DFT results

[r2SCAN] Ir3PdSc4 in P4/mmm: mean Bader atomic volume of scandium = 9.8 Å³, mean Bader atomic volume of iridium = 24.8 Å³, mean Bader atomic volume of palladium = 21.4 Å³
[r²SCAN+U+rVV10] NiO8Re2 in C2/m: mean Bader atomic volume of nickel = 8.5 Å³, mean Bader atomic volume of rhenium = 11.2 Å³, mean Bader atomic volume of oxygen = 15.6 Å³